Computed values

r2SCAN run on InAlF₆ (R3̄) finished: computed volume deformation potential of the minimum direct band gap = -1.93 eV, hydrostatic bulk modulus = 25.0 GPa
r2SCAN+U run on Ba₄Mn₃ZrO₁₂ (R3̄m) finished: computed volume deformation potential of the minimum direct band gap = -3.89 eV, volume scaling exponent of the magnetic moment = 0.40, hydrostatic bulk modulus = 134 GPa
r2SCAN+U run on KFeHBP₂O₉ (P1̄) finished: computed volume deformation potential of the minimum direct band gap = -2.16 eV, volume scaling exponent of the magnetic moment = 0.01, hydrostatic bulk modulus = 64.4 GPa